Within revPBE+D3, epsilon-gallium telluride in P-6m2, #187 is found to have a unit cell volume (8 atoms) of 254.2 Å³. Within DFT (r2SCAN), Ti5N2 in C2/c, #15 is found to have a unit-cell volume of 367.4 Å³ and a number of formula units Z of 4. Within DFT (r2SCAN), Cd2WZr2 in I4/mmm, #139 is found to have a conventional cell volume of 205.8 Å³ and a number of atoms in the cell of 10. gadolinium iodide in R-3, #148 was studied in r2SCAN+rVV10, where its volume of the unit cell (hexagonal axes, 24 atoms) equals 1031 Å³ and its volume per atom equals 42.97 Å³. cubic europium(II) fluoride was studied in rev-vdW-DF2, where its conventional cell volume (Z = 4) equals 196.8 Å³. Mg2SrN2 in P-3m1, #164 was studied in DFT (r2SCAN), where its cell volume equals 71.70 Å³, its number of formula units Z equals 1 and its volume per atom equals 14.34 Å³. Within PET-OMat-S (machine-learned potential), yttrium sesquicarbide in I-43d, #220 is found to have a cell volume V (40 atoms) of 559.4 Å³. In2SiGeO7 in Cm, #8 was studied in DFT (LDA), where its cell volume equals 267.0 Å³ and its number of formula units Z equals 2. WMo in Cmme was studied in MACE-MPA-0 (machine-learned potential), where its volume of the unit cell (8 atoms) equals 126.9 Å³. PuAc2N4 in I4/mmm, #139 was studied in DFT (r2SCAN), where its unit cell volume equals 240.8 Å³ and its number of formula units Z equals 2. Y2RuZnC in P4/mmm was studied in DFT (r2SCAN), where its cell volume equals 94.85 Å³ and its number of atoms in the cell equals 5. half-Heusler SnPtMg was studied in r2SCAN+rVV10, where its cell volume V equals 247.0 Å³ and its number of atoms in the cell equals 12. β-quartz germanium dioxide in P6222, #180 was studied in DFT (LDA), where its unit cell volume (9 atoms) equals 144.0 Å³ and its volume per atom equals 16.00 Å³. TiZnGa in P-6m2 was studied in HSEsol, where its unit cell volume equals 44.15 Å³ and its number of atoms in the cell equals 3. GeSSe in Cc, #9 was studied in DFT (LDA), where its unit cell volume (12 atoms) equals 282.3 Å³. Ga3CuSc2 in P3m1, #156 was studied in DFT (r2SCAN), where its unit cell volume equals 103.1 Å³, its number of formula units Z equals 1 and its volume per atom equals 17.18 Å³. Within DFT (r2SCAN), ReLi2O3 in R-3c, #167 is found to have a unit cell volume (hexagonal axes, Z = 6) of 315.7 Å³ and a volume per atom of 8.770 Å³. Within r2SCAN+U, FeVO4H2 in P21/m, #11 is found to have a unit cell volume (Z = 2) of 140.0 Å³. In5Sr9 in P4/mmm, #123 was studied in DFT-PBEsol, where its unit cell volume equals 528.6 Å³ and its number of formula units Z equals 1. Within DFT-PBEsol, ZnMgO2 in C2, #5 is found to have a cell volume V of 305.6 Å³ and a number of formula units Z of 8. pyrite-type RuS2 in Pa-3 was studied in rev-vdW-DF2, where its unit cell volume equals 178.5 Å³, its number of formula units Z equals 4 and its volume per atom equals 14.88 Å³. Within DFT-PBEsol, V7Pt in I4/mmm is found to have a unit cell volume (Z = 2) of 209.0 Å³ and a volume per atom of 13.06 Å³. NiCoPt4 in P4/nmm, #129 was studied in DFT-PBEsol, where its unit cell volume (12 atoms) equals 163.5 Å³. Within DFT (LDA), Cu5Ta in R-3c, #167 is found to have a cell volume (hexagonal axes) of 437.3 Å³ and a number of atoms in the cell of 36.